Compound & Symmetry & Case & Theory & Result \\
\hline
ScSr2As2 & #72 & - & r2SCAN+rVV10 & magnetic moment per atom 0.00 μ_B/atom \\
CdMgSe2 & #160 & holes & r2SCAN with spin–orbit coupling & largest ratio of power factor to scattering time at room temperature with a thermopower of at least 100 μV/K in magnitude 6.7 ×10¹⁰ W/(m K² s) \\
Mo2WTe6 & #156 & - & r2SCAN & NLO coefficient d_powder 5.04 pm/V; maximum SHG coefficient d for parallel pump and harmonic polarizations 7.14 pm/V; Miller's rule coefficient Δ 0.002 pm/V \\
Bi2VHf6 & #189 & - & r2SCAN with spin–orbit coupling & V orbital magnetic moment (spin quantization axis along b) -0.055 Bohr magnetons; V orbital magnetic moment (spin quantization axis along c) -0.044 Bohr magnetons \\